Calculated properties

Nb2Si (space group I4/mcm) was studied in r²SCAN, where its G equals 107 GPa, its E-modulus equals 273 GPa, its negative ratio of transverse to axial strain equals 0.27, its ρ equals 7.26 g/cc, its bulk modulus equals 200 GPa and its elastic anisotropy index Aᵁ equals 0.22.
Ba2GaSnAs (space group P2_1/m) was studied in r²SCAN + spin-orbit coupling (remark: The undoped crystal's own electrons and holes change the coefficient by 10 μV/K or more up to 10¹⁹ per cm³ at 300 K, up to 10²⁰ at 600 K and up to 10²⁰ at 900 K, and the second set's often at heavier doping and lower temperature too. Those values hang on the gap, and on giving electrons and holes the same relaxation time. r2SCAN usually makes a gap too narrow. HSE06 gives these bands a gap of 0.22 eV), where its intrinsic conductivity normalised by the scattering time τ along the axis of highest σ at room temperature equals 3.1 ×10¹⁸ per Ω m s, its intrinsic conductivity normalised by the scattering time τ along the axis of highest σ at 600 K equals 11 ×10¹⁸ per Ω m s, its intrinsic conductivity normalised by the scattering time τ along the axis of highest σ at 900 K equals 20 ×10¹⁸ per Ω m s, its undoped conductivity-to-relaxation-time ratio in the second most conductive principal direction at room temperature equals 0.85 ×10¹⁸ per Ω m s, its undoped conductivity-to-relaxation-time ratio in the second most conductive principal direction at 600 K equals 2.6 ×10¹⁸ per Ω m s and its undoped conductivity-to-relaxation-time ratio in the second most conductive principal direction at 900 K equals 4.5 ×10¹⁸ per Ω m s.
a film of tetragonal Nb4O5(100) on tetragonal AgAlS2(110) was studied in r²SCAN+rVV10 (remark: this method failed a lab check: work of separation), where its ideal work of separation equals 1.83 J m⁻².
Au2AlGaSSe3 (space group P1) was studied in GGA-PBEsol (remark: doubtful: two programs disagree under PBEsol), where its m_e* equals 0.33 mₑ.